Q: What does r²SCAN give for Ge2Ru3O10 in P-421m, No. 113?
A: The cell volume is 301.8 Å³ and the number of formula units Z is 2.

Task: estimate the r²SCAN result for chalcopyrite AlCuS2.
Answer: conventional cell volume (Z = 4) 293.8 Å³

Task: estimate the SevenNet-0 (machine-learned potential) result for RuCo3Cr12 in Fm-3, No. 202.
Answer: unit cell volume 750.7 Å³ and number of atoms in the cell 64

Task: estimate the MACE-MPA-0 (machine-learned potential) result for Al2YLaO6 in R32, No. 155.
Answer: conventional cell volume (hexagonal axes, 30 atoms) 324.5 Å³

Q: What does r²SCAN give for Zn2AuHf in F-43m, No. 216?
A: The volume of the conventional unit cell is 266.1 Å³ and the number of formula units Z is 4.

Q: What does r²SCAN give for half-Heusler SnIrTi?
A: The conventional cell volume (12 atoms) is 235.1 Å³.

Q: What does r2SCAN+rVV10 give for HgCu2SiTe2Se2 in Fmm2, No. 42?
A: The unit cell volume is 796.5 Å³, the number of atoms in the cell is 32 and the volume per atom is 24.89 Å³.

Task: estimate the SevenNet-l3i5 (machine-learned potential) result for Li2Ba2SbBi in P-6m2, No. 187.
Answer: unit-cell volume 196.5 Å³ and number of atoms in the cell 6

Q: What does r2SCAN+rVV10 give for W3O4Cl8 in P2, No. 3?
A: The unit-cell volume is 329.1 Å³, the number of atoms in the cell is 15 and the volume per atom is 21.94 Å³.

Task: estimate the PBEsol result for HfNi in R-3m, No. 166.
Answer: unit cell volume (hexagonal axes) 99.18 Å³ and number of formula units Z 3

Q: What does PBE give for V2Co6P3 in Pmmn?
A: The cell volume V (Z = 2) is 244.2 Å³.

Task: estimate the LDA result for PbNiCa in P4/nmm, No. 129.
Answer: unit cell volume (Z = 2) 131.0 Å³

Task: estimate the r²SCAN result for LaPd2Sb2 in P4/nmm.
Answer: unit cell volume 229.7 Å³, number of formula units Z 2 and volume per atom 22.97 Å³

Q: What does PBEsol give for In6AsP5 in P31m?
A: The unit cell volume (12 atoms) is 310.0 Å³.

Task: estimate the GFN1-xTB (tight binding) result for zinc-blende Sn0.5Ge0.5.
Answer: cell volume V 226.2 Å³ and number of atoms in the cell 8

Task: estimate the PET-MAD-S 1.6 (machine-learned potential) result for GaAlSb2 in P3m1.
Answer: unit-cell volume 350.7 Å³, number of atoms in the cell 12 and volume per atom 29.23 Å³

Q: What does PBEsol give for Ni2WTiSi2 in P21/m, No. 11?
A: The cell volume (12 atoms) is 151.2 Å³.

Task: estimate the r2SCAN+rVV10 result for Sn2Mg2AsP3 in C2, No. 5.
Answer: cell volume V 406.4 Å³ and number of formula units Z 2

Task: estimate the r2SCAN+rVV10 result for ordered Cs3LaI3.5Br2.5 in P1, No. 1.
Answer: volume of the conventional unit cell 886.2 Å³ and number of atoms in the cell 20

Task: estimate the PBE result for ordered Ba0.5Sr0.5HfO3 in P4/mmm, No. 123.
Answer: cell volume V (10 atoms) 145.0 Å³

Q: What does optB88-vdW give for CaP3 in C2/m, No. 12?
A: The unit cell volume (Z = 4) is 326.1 Å³.

Task: estimate the PET-OMAD-S (machine-learned potential) result for BiLi2SbO6 in R3, No. 146.
Answer: cell volume V (hexagonal axes) 357.8 Å³, number of formula units Z 3 and volume per atom 11.93 Å³

Q: What does r²SCAN give for Tb2AlC2H in R-3m, No. 166?
A: The conventional cell volume (hexagonal axes) is 506.9 Å³, the number of formula units Z is 6 and the volume per atom is 14.08 Å³.

Q: What does r2SCAN+rVV10 give for Cu2CsSb in C2/m, No. 12?
A: The volume of the conventional unit cell (Z = 4) is 472.2 Å³.

Task: estimate the r2SCAN+rVV10 result for C14H14MnN4O4 in Iba2, No. 45.
Answer: unit cell volume (Z = 4) 1375 Å³ and volume per atom 9.290 Å³

Task: estimate the r2SCAN+SOC result for Al6IrSi2 in P-62m, No. 189.
Answer: volume of the conventional unit cell 143.6 Å³ and number of formula units Z 1

Q: What does PET-MAD-S 1.6 (machine-learned potential) give for Pb2Cl5F in I4mm, No. 107?
A: The volume of the unit cell is 567.9 Å³ and the number of formula units Z is 2.

Task: estimate the PBEsol result for Ag2HgBr4 in I-42m.
Answer: volume of the unit cell 430.5 Å³ and number of atoms in the cell 14

Task: estimate the HSE06 result for AgCuLa2Mg2P4 in Cm, No. 8.
Answer: unit cell volume (20 atoms) 427.5 Å³

Q: What does r2SCAN+rVV10 give for CsRbO in F-43m?
A: The unit cell volume is 328.6 Å³ and the number of atoms in the cell is 12.

Q: What does r²SCAN give for Ir4Sm9LiO24 in I41, No. 80?
A: The unit cell volume (Z = 4) is 1997 Å³ and the volume per atom is 13.14 Å³.

Q: What does PBE give for ordered TaAs0.5P0.5 in P-6m2, No. 187?
A: The unit cell volume is 67.02 Å³ and the number of atoms in the cell is 4.